Simulation summary

| crystal | symmetry | functional | unit cell volume [Å³] | number of formula units Z |
|---|---|---|---|---|
| tetragonal Hf2Co2Cu | P4/mbm, no. 127 | r²SCAN | 149.7 | 2 |
| tetragonal NaMg2AlS4 | I-42m, no. 121 | PET-OMat-S (machine-learned potential) | 371.4 | 2 |